First-principles data

1. AlNbMoO7 [P1, no. 1]: r²SCAN+rVV10 total magnetic moment 0.00 μB/formula unit
2. Ca2YbNbO6 [Pc, no. 7]: r2SCAN net magnetic moment 1.0 μB per formula unit